First-principles data

compound, symmetry, theory, result
strontium lutetium copper telluride (SrLuCuTe3), "Pnma, #62", DFT-HSE06, cell volume (Z = 4) 704.4 Å³; volume per atom 29.35 Å³
intermetallic Co4Al3Fe, "Im-3m, #229", DFT (LDA), cell volume V 173.8 Å³; number of formula units Z 2
Cu3Si, I4/mmm, WC, unit cell volume 92.26 Å³; number of formula units Z 2; volume per atom 11.53 Å³
CaHfH4, R-3m, DFT-r2SCAN, "unit cell volume (hexagonal axes, Z = 3) 183.2 Å³"
NaP2S6Yb, "P-1, #2", DFT-PBE, cell volume (20 atoms) 468.8 Å³
intermetallic Ca2AgPdZn, "C2/c, #15", DFT-PBEsol, cell volume 435.1 Å³; number of atoms in the cell 20
Ca4SSb2, "I4/mmm, #139", PET-MAD-S 1.6 (machine-learned potential), cell volume V 435.2 Å³; number of atoms in the cell 14; volume per atom 31.08 Å³
lutetium zinc germanide (LuZnGe), "P6_3/mmc, #194", DFT-r2SCAN, unit cell volume (12 atoms) 227.6 Å³